Computed values

compound, space group, case, functional, dissolution energy of the dopant [eV], dopant solution energy at the solubility limit [eV], solute misfit volume ΔV [Å³], dopant–vacancy binding energy [eV]
MgTi₁₁B₂₄, R-3m, dilute solid solution of magnesium, r2SCAN, -0.17, 0.37, 1.9, -0.23